Computed values

Task: estimate the r²SCAN result for orthorhombic Ga3LaCaO7 (Cmm2).
Answer: formation energy from the elements -2.7 eV atom⁻¹

Task: estimate the HSE result for MnNb2O6 (Pbcn).
Answer: formation energy from the elements -2.6 eV atom⁻¹

Q: What does r2SCAN+rVV10 give for monoclinic YTmTl2S4 (P2/m)?
A: The formation energy from the elements is -1.7 eV atom⁻¹.

Q: What does GGA-PBEsol give for B82-AlZr2?
A: The formation energy from the elements is -0.4 eV atom⁻¹.

Q: What does PET-MAD-S 1.6 (machine-learned potential) give for tetragonal Zn4AuCu3 (P4/mmm)?
A: The formation energy from the elements is -0.1 eV atom⁻¹.

Task: estimate the r²SCAN result for trigonal Ga2Zn2MgBa (P-3m1).
Answer: formation energy from the elements -0.3 eV atom⁻¹

Task: estimate the r²SCAN result for orthorhombic VRaSe3 (Cmc2_1).
Answer: formation energy from the elements -1.5 eV atom⁻¹

Q: What does optB88-vdW give for tetragonal CoMg5 (P4/mmm)?
A: The formation energy from the elements is 0.1 eV atom⁻¹.

Task: estimate the r²SCAN result for monoclinic TiInO (C2).
Answer: formation energy from the elements -1.8 eV atom⁻¹

Task: estimate the SevenNet-0 (machine-learned potential) result for orthorhombic LaBa2O3 (Immm).
Answer: formation energy from the elements -2.7 eV atom⁻¹

Q: What does HSE give for tetragonal CrMo2W (P4/mmm) (remark: doubtful: it includes the strain energy of another functional's geometry)?
A: The formation energy from the elements is 0.3 eV atom⁻¹.

Q: What does SevenNet-0 (machine-learned potential) give for Co3Ru3Ni2Cu6 (Amm2) (remark: doubtful: it relaxed to a cell whose proportions differ from the given one's by over 8%)?
A: The formation energy from the elements is 0.2 eV atom⁻¹.

Task: estimate the r²SCAN result for orthorhombic AlGa3N2P2 (Amm2).
Answer: formation energy from the elements -0.5 eV atom⁻¹

Q: What does PET-OMat-S (machine-learned potential) give for tetragonal Al4RuCr3 (P4/mmm)?
A: The formation energy from the elements is -0.2 eV atom⁻¹.

Q: What does r²SCAN give for monoclinic GaSc2YN4 (Pm)?
A: The formation energy from the elements is -1.5 eV atom⁻¹.

Task: estimate the r2SCAN+rVV10 result for tetragonal PuLaO2Br2 (P4mm).
Answer: formation energy from the elements -3.1 eV atom⁻¹

Q: What does r2SCAN+rVV10 give for Ba2In2Se5 (Pbca)?
A: The formation energy from the elements is -1.5 eV atom⁻¹.

Q: What does r2SCAN+rVV10 give for Bi2NbO5 (P21/c)?
A: The formation energy from the elements is -2.0 eV atom⁻¹.

Q: What does r²SCAN give for orthorhombic Cu3Mo4 (Fmmm)?
A: The formation energy from the elements is 0.2 eV atom⁻¹.

Task: estimate the PBEsol+D3(BJ) result for InN (R3m) (remark: doubtful: it includes the strain energy of another functional's geometry).
Answer: formation energy from the elements -0.1 eV atom⁻¹
In the lab, InN (P63mc) shows a formation enthalpy of -4.2 kcal/mol (298 K).

Task: estimate the r2SCAN+rVV10 result for TiSe2 (P63/mmc).
Answer: formation energy from the elements -1.2 eV atom⁻¹

Q: What does r²SCAN give for tetragonal AgRhZr4 (P4/mmm)?
A: The formation energy from the elements is -0.3 eV atom⁻¹.

Q: What does DFT-LDA give for tetragonal PbGaHf4As6 (I-42m)?
A: The formation energy from the elements is -0.6 eV atom⁻¹.

Q: What does rSCAN give for triclinic ZnSnGePBi (P1) (remark: doubtful: it includes the strain energy of another functional's geometry)?
A: The formation energy from the elements is 0.1 eV atom⁻¹.